Y4PdPtN4 in Cmmm by DFT-PBEsol => cell volume (20 atoms) 293.2 Å³
LaNbS4 in C2/c by DFT-r2SCAN => cell volume 565.8 Å³, number of atoms in the cell 24
NbW2Ta in Immm by HISS => conventional cell volume (8 atoms) 133.0 Å³
Sc6C5N in C2/m by DFT-r2SCAN => volume of the conventional unit cell (Z = 2) 301.3 Å³